Simulation summary

PBE gives Ag2IBr (P4/nmm, tetragonal) a cell volume V of 217.3 Å³ and a number of formula units Z of 2. revTPSS predicts that CuMgAs (P4/nmm) has a cell volume V of 100.5 Å³, a number of formula units Z of 2 and a volume per atom of 16.75 Å³. PBEsol predicts that FeCd2Al3Ga3 (P-62m, hexagonal) has a cell volume V of 152.7 Å³, a number of atoms in the cell of 9 and a volume per atom of 16.97 Å³. r2SCAN predicts that matlockite-type BaFCl has a cell volume V (Z = 2) of 140.0 Å³. r²SCAN+D3(BJ) gives NbS2 (P63/mmc, hexagonal) a cell volume V (Z = 4) of 228.7 Å³. r²SCANh gives ZnSeO3 (Pbca, orthorhombic) a cell volume V of 537.2 Å³ and a number of formula units Z of 8. r²SCAN+rVV10+SOC predicts that Hf3Pt2SSe9 (P3m1, trigonal) has a cell volume V of 354.0 Å³ and a number of formula units Z of 1. r²SCAN+rVV10 predicts that TlGaOS (Pca21, orthorhombic) has a cell volume V (16 atoms) of 331.7 Å³ and a volume per atom of 20.73 Å³. r²SCAN+rVV10 predicts that KLiNpCl5 (C2/c, monoclinic) has a cell volume V of 936.3 Å³ and a number of formula units Z of 4. PBEsol predicts that Hf2GeTiO8 (Pmm2, orthorhombic) has a cell volume V (Z = 1) of 124.8 Å³. PBE predicts that Hf2TaCo2Si3 (Cmcm, orthorhombic) has a cell volume V (Z = 4) of 471.4 Å³. TPSS gives B5AlN6 (R3, rhombohedral) a cell volume V (hexagonal axes) of 240.2 Å³ and a number of formula units Z of 3. revPBE gives BaLa2ZnO5 (I4/mcm, tetragonal) a cell volume V (Z = 4) of 576.7 Å³. r²SCAN+rVV10 predicts that K2MnS2 (Ibam) has a cell volume V (20 atoms) of 522.2 Å³. PBEsol gives TiAlIr2Co8 (P-4m2, tetragonal) a cell volume V (Z = 1) of 140.3 Å³ and a volume per atom of 11.69 Å³. SevenNet-l3i5 (machine-learned potential) predicts that Hf2TeSO10 (Pmc21, orthorhombic) has a cell volume V (28 atoms) of 496.2 Å³. PBE+rVV10L gives LiRh (P-6m2, hexagonal) a cell volume V (2 atoms) of 26.44 Å³ and a volume per atom of 13.22 Å³. r2SCAN predicts that Li2Zn6Al15TaO32 (R-3m, rhombohedral) has a cell volume V (hexagonal axes) of 1613 Å³ and a number of formula units Z of 3. r2SCAN gives MgAgF3 (R-3, rhombohedral) a cell volume V (hexagonal axes, 30 atoms) of 400.0 Å³. PBEsol gives VRuRhPt (Pmmm, orthorhombic) a cell volume V of 54.18 Å³, a number of atoms in the cell of 4 and a volume per atom of 13.55 Å³. MACE-MPA-0 (machine-learned potential) predicts that ScTiCo2 (Fm-3m, cubic) has a cell volume V of 227.0 Å³, a number of formula units Z of 4 and a volume per atom of 14.19 Å³. PET-OMAD-S (machine-learned potential) predicts that Ti2BiSb3 (Fmm2, orthorhombic) has a cell volume V (Z = 4) of 519.7 Å³ and a volume per atom of 21.65 Å³. r²SCAN+D3(BJ)+SOC gives Nb4Pt (Fmmm, orthorhombic) a cell volume V (20 atoms) of 341.6 Å³. HSE06 gives Ba4XeF14 (I4/m, tetragonal) a cell volume V of 589.8 Å³, a number of atoms in the cell of 38 and a volume per atom of 15.52 Å³.